* Ba2BiCdP (Cmc21, no. 36): MACE-MPA-0+D3(BJ) (machine-learned potential) minimum optical phonon frequency ω_min at the Γ point (imaginary modes negative) 36.22 cm-1
* scandium(III) sulfide (Sc2S3) (C2/m, no. 12), uniaxial strain ε = -1.5% along [010]: DFT-r2SCAN minimum optical phonon frequency ω_min at the Γ point (imaginary modes negative) 85.34 cm-1, average electronic part of the relative permittivity 7.196, n_avg (long-wavelength limit, mean over directions) 2.683
* sodium indium sulfide NaInS2 (P3m1, no. 156): DFT-PBEsol minimum optical phonon frequency ω_min at the Γ point (imaginary modes negative) 89.19 cm-1, average electronic part of the relative permittivity 5.520, n_avg (long-wavelength limit, mean over directions) 2.350
* NiGeO3 (Cmcm): rigid-ion Morse (force field) minimum optical phonon frequency ω_min at the Γ point (imaginary modes negative) 40.43 cm-1
* silver cadmium fluoride AgCdF3 (Pm-3m, no. 221): PET-OMat-S (machine-learned potential) minimum optical phonon frequency ω_min at the Γ point (imaginary modes negative) -100.0 cm-1
* As4GaPSb4 (R3m, no. 160), using the In4GaPAs4 cell parameters: PET-MAD-S 1.6 (machine-learned potential) minimum optical phonon frequency ω_min at the Γ point (imaginary modes negative) -61.31 cm-1
* ordered Cd0.8Hg0.2Se0.2Te0.8 (I-4, no. 82): DFT-HSE06 minimum optical phonon frequency ω_min at the Γ point (imaginary modes negative) 35.21 cm-1
* intermetallic NiCu3Ag2 (P-3m1, no. 164): vdW-DF-cx minimum optical phonon frequency ω_min at the Γ point (imaginary modes negative) 46.76 cm-1
* B1 thallium chloride, +2% (110) biaxial strain: DFT-HSE06 minimum optical phonon frequency ω_min at the Γ point (imaginary modes negative) 46.86 cm-1
* half-Heusler RuSbTa: DFT-r2SCAN minimum optical phonon frequency ω_min at the Γ point (imaginary modes negative) 161.7 cm-1, direction-averaged lattice contribution to the thermal conductivity at 300 K 22.88 W/(m·K), lattice thermal conductivity (κxx + κyy + κzz)/3 at 300 K with one isotope per element 23.25 W/(m·K)
* ordered Ba2Zn0.5Cd0.5 (Cmmm, no. 65), -3% (001) biaxial strain: DFT-r2SCAN minimum optical phonon frequency ω_min at the Γ point (imaginary modes negative) 34.71 cm-1
* BiGa4PSb2 (Pmm2, no. 25): DFT-PBEsol minimum optical phonon frequency ω_min at the Γ point (imaginary modes negative) 36.36 cm-1
* strontium palladium germanide Sr2Pd3Ge (R-3m, no. 166): vdW-DF-cx minimum optical phonon frequency ω_min at the Γ point (imaginary modes negative) 85.13 cm-1
* intermetallic MgNbZn2 (Fm-3m, no. 225): MACE-MPA-0 (machine-learned potential) minimum optical phonon frequency ω_min at the Γ point (imaginary modes negative) 135.7 cm-1
* BaSrAgBi (F-43m), at 6 GPa: GAM minimum optical phonon frequency ω_min at the Γ point (imaginary modes negative) 77.41 cm-1
* TaNb5N6 (P-62m): PET-OMat-S (machine-learned potential) minimum optical phonon frequency ω_min at the Γ point (imaginary modes negative) 167.1 cm-1